Calculated properties

Compound	Space group	Functional	Result
hexagonal SrCuGe	P-6m2, No. 187	r²SCAN	Bader volume averaged over Sr sites 19.9 Å^3; Bader volume averaged over Cu sites 21.1 Å^3; Bader volume averaged over Ge sites 28.9 Å^3
MnNi14Ir	Amm2	r²SCAN	Bader volume averaged over Mn sites 9.5 Å^3; Bader volume averaged over Ni sites 10.8 Å^3; Bader volume averaged over Ir sites 16.1 Å^3